Calculated properties

crystal	space group	theory	result
O8Pt4Rb	R-3m	DFT-HSE06	unit cell volume (hexagonal axes, 39 atoms) 681.7 Å³
Cs2Ge2K2O15Si2Ta2	C2	DFT-r2SCAN	cell volume (Z = 2) 824.5 Å³
Bi3Zn3Zr10	P-62m	DFT-r2SCAN	volume of the unit cell 351.7 Å³; number of formula units Z 1
C4MoNbW2	Cmm2	MACE-MPA-0 (machine-learned potential)	cell volume V 170.3 Å³; number of atoms in the cell 16
MnPd2	Pnma	DFT-r2SCAN	unit cell volume (12 atoms) 178.7 Å³
InLaLi2	Fm-3m	MACE-MPA-0 (machine-learned potential)	conventional cell volume (16 atoms) 354.6 Å³; volume per atom 22.16 Å³
RuNiPtAl2	I4mm	MACE-MPA-0 (machine-learned potential)	conventional cell volume (Z = 2) 137.0 Å³
alpha-AlH6Li3	-	DFT-r2SCAN	unit cell volume (hexagonal axes, Z = 6) 519.6 Å³
HfO6Sr2Zr	P4/mbm	PET-OMAD-S (machine-learned potential)	unit cell volume 271.1 Å³; number of formula units Z 2
BaO6Si2Sr	P21	DFT-r2SCAN	conventional cell volume (20 atoms) 303.6 Å³
NbCo2B2	Fmmm	r2SCAN-L	cell volume 192.2 Å³; number of formula units Z 4
Ni3O8TeZn2	R-3m	DFT-r2SCAN	unit cell volume (hexagonal axes) 456.5 Å³; number of atoms in the cell 42; volume per atom 10.87 Å³
C2N2Nb7Ta	Pm	DFT-PBEsol	cell volume 163.2 Å³; number of atoms in the cell 12
La2AlGe2	C2/c	DFT-r2SCAN	unit cell volume 491.2 Å³; number of formula units Z 4
HgSn3SbAs	P21/m	r2SCAN+D3(BJ)-ATM	unit-cell volume (Z = 2) 317.5 Å³; volume per atom 26.46 Å³
SnYbZn	P63mc	DFT-r2SCAN	volume of the unit cell (6 atoms) 136.5 Å³